Simulation summary

* scheelite-type KTcO4 (I41/a), Sr on K's site: r2SCAN with HSE06 band edges (remark: further charges may be stable; Its formation energy is below zero at every Fermi level, so either the crystal takes up this defect in bulk, or a competing phase that would limit it isn't listed) unpaired electrons (charge +1) 0.00, unpaired electrons (charge 0) 1
* MnTi4N2 (Cmcm), double counting: fixed, bands: r2scan, kelvin: 600: r2SCAN+DMFT at 600 K with a fixed double counting magnetic ions' share of the states at the poorer edge of the gap by DMFT, taken as 0 if there is no gap or a wide band sets it 0.00 %
* orthorhombic RuMoP: DFT-r2SCAN states at the Fermi level 0.41 per eV per atom
* In2ZnGeN4 (I-42m), electron carriers: r2SCAN + spin-orbit coupling (remark: The undoped crystal's own electrons and holes change the coefficient by 10 μV/K or more up to 10¹⁸ per cm³ at 900 K, and the second set's often at heavier doping and lower temperature too. Those values hang on the gap, and on giving electrons and holes the same relaxation time. r2SCAN usually makes a gap too narrow. HSE06 gives these bands a gap of 1.54 eV) Seebeck coefficient at 300 K (doping 1e+18 per cm³) -201 μV/K, Seebeck coefficient at 300 K (doping 1e+19 per cm³) -67 μV/K
* In5Mg3 (I4/mmm): DFT-r2SCAN colour CIELAB (L*) 95, colour CIELAB (a*) 0.00, colour CIELAB (b*) 0.00, colour CIELAB (C*) 0.00
* Mg4BaGe2Si (P4/mmm): DFT-r2SCAN shear modulus 45.2 GPa, Young's modulus 106 GPa, Poisson ratio 0.17, density 3.64 g/cm³, hydrostatic bulk modulus 52.7 GPa, universal anisotropy index 0.04
* AlMgB4 (P6/mmm), Ag_{Mg}, substituted fraction x = 1/4: MS-B86bl density of states within about 0.4 eV of the Fermi level 0.122 states/eV per atom
* ordered MnSe1.5S0.5 (Pm): r2SCAN+rVV10 mean phonon frequency (Mn) 216 cm-1, mean phonon frequency (Se) 145 cm-1, mean phonon frequency (S) 240 cm-1
* TiCu2Rb2S4 (P4_2/mcm), F_{S}: DFT-HSE06 (remark: further charges may be stable) transition level above valence band (+1/0) 1.60 eV, transition level below conduction band (+1/0) 1.04 eV
* stannite SnCdAg2S4: r2SCAN+rVV10 hole mass (in the ab plane) 0.84 m_e, hole mass (along c) 0.88 m_e
* Ba3SbBO3 (P6_3/mmc): DFT-HSE06 calculated least direct gap 2.44 eV
* Pt4Pd2Nb (C2/m): DFT-r2SCAN energy of formation -0.4 eV per atom